## In-Ag-Al compound InAg6Al [P-6m2]
PBEsol results
unit cell volume: 136.0 Å³
number of formula units Z: 1